Calculated properties

compound; space group; functional; average volume per atom [Å³/atom]
Rb2UO2Se2; C2/m; r2SCAN+rVV10; 26
InGaNAs; No. 31; DFT (PBEsol); 19
Ag3Zn5Al3; P3m1; DFT (r2SCAN); 16
Y6As2TeS3; No. 12; DFT (r2SCAN); 24
IrZnIn; No. 47; DFT (r2SCAN); 19
Ga2NP; P-4m2; hybrid DFT (HSE06); 15
Rb2CaZrSe4; No. 10; r2SCAN+rVV10; 29
CaAcZn2; No. 225; DFT (r2SCAN); 27
Rb3NaEr2(IO3)F9; No. 160; DFT (r2SCAN); 18
Nb3V8Al; No. 156; DFT (r2SCAN); 15
La2GeSi; No. 26; DFT (r2SCAN); 26
GaSbSe; No. 6; DFT (r2SCAN); 29